{"formula": "orthorhombic Sr₄GaTaO₈", "sg": "Cmmm, orthorhombic", "xc": "DFT (r2SCAN)", "Sr rms displacement from equilibrium along a, ⟨u_a²⟩^(1/2), at 298 K [angstrom]": 0.090, "RMS atomic displacement (Sr, b axis, 298 K) [angstrom]": 0.067, "Sr c-axis RMS displacement at 298 K [angstrom]": 0.090, "Ga rms displacement from equilibrium along a, ⟨u_a²⟩^(1/2), at 298 K [angstrom]": 0.057, "RMS atomic displacement (Ga, b axis, 298 K) [angstrom]": 0.068, "Ga c-axis RMS displacement at 298 K [angstrom]": 0.057}
{"formula": "K2Hf3OF12", "sg": "R-3m", "xc": "DFT (r2SCAN)", "K c-axis RMS displacement at 298 K [angstrom]": 0.159, "root mean square atomic displacement (K, ⊥ c, 298 K) [angstrom]": 0.135, "Hf c-axis RMS displacement at 298 K [angstrom]": 0.078, "root mean square atomic displacement (Hf, ⊥ c, 298 K) [angstrom]": 0.063, "O c-axis RMS displacement at 298 K [angstrom]": 0.101, "root mean square atomic displacement (O, ⊥ c, 298 K) [angstrom]": 0.067}
{"formula": "KNO₃ phase IV", "sg": "Pnma, orthorhombic", "xc": "DFT (r2SCAN)", "K rms displacement from equilibrium along a, ⟨u_a²⟩^(1/2), at 298 K [angstrom]": 0.178, "RMS atomic displacement (K, b axis, 298 K) [angstrom]": 0.167, "K c-axis RMS displacement at 298 K [angstrom]": 0.166, "N rms displacement from equilibrium along a, ⟨u_a²⟩^(1/2), at 298 K [angstrom]": 0.161, "RMS atomic displacement (N, b axis, 298 K) [angstrom]": 0.166, "N c-axis RMS displacement at 298 K [angstrom]": 0.143}
{"formula": "trigonal RbKHg₂As₂", "sg": "P3̄m1, trigonal", "xc": "r2SCAN+rVV10", "Rb c-axis RMS displacement at 298 K [angstrom]": 0.132, "root mean square atomic displacement (Rb, ⊥ c, 298 K) [angstrom]": 0.150, "K c-axis RMS displacement at 298 K [angstrom]": 0.133, "root mean square atomic displacement (K, ⊥ c, 298 K) [angstrom]": 0.149, "Hg c-axis RMS displacement at 298 K [angstrom]": 0.137, "root mean square atomic displacement (Hg, ⊥ c, 298 K) [angstrom]": 0.120}
{"formula": "orthorhombic Ba₄Cu₂Sc₂O₉", "sg": "Fmmm, orthorhombic", "xc": "DFT (r2SCAN)", "Ba rms displacement from equilibrium along a, ⟨u_a²⟩^(1/2), at 298 K [angstrom]": 0.089, "RMS atomic displacement (Ba, b axis, 298 K) [angstrom]": 0.087, "Ba c-axis RMS displacement at 298 K [angstrom]": 0.079, "Cu rms displacement from equilibrium along a, ⟨u_a²⟩^(1/2), at 298 K [angstrom]": 0.095, "RMS atomic displacement (Cu, b axis, 298 K) [angstrom]": 0.078, "Cu c-axis RMS displacement at 298 K [angstrom]": 0.068}
{"formula": "TbRhO3", "sg": "Pnma", "xc": "DFT (r2SCAN)", "O rms displacement from equilibrium along a, ⟨u_a²⟩^(1/2), at 298 K [angstrom]": 0.073, "RMS atomic displacement (O, b axis, 298 K) [angstrom]": 0.083, "O c-axis RMS displacement at 298 K [angstrom]": 0.076}
{"formula": "tetragonal FeIn₂O₄", "sg": "I4₁/amd, tetragonal", "xc": "r2SCAN+U", "Fe c-axis RMS displacement at 298 K [angstrom]": 0.072, "root mean square atomic displacement (Fe, ⊥ c, 298 K) [angstrom]": 0.097, "In c-axis RMS displacement at 298 K [angstrom]": 0.069, "root mean square atomic displacement (In, ⊥ c, 298 K) [angstrom]": 0.071, "O c-axis RMS displacement at 298 K [angstrom]": 0.076, "root mean square atomic displacement (O, ⊥ c, 298 K) [angstrom]": 0.078}
{"formula": "tetragonal Ba₄SbAsO", "sg": "I4mm, tetragonal", "xc": "r2SCAN+rVV10", "O c-axis RMS displacement at 298 K [angstrom]": 0.131, "root mean square atomic displacement (O, ⊥ c, 298 K) [angstrom]": 0.102}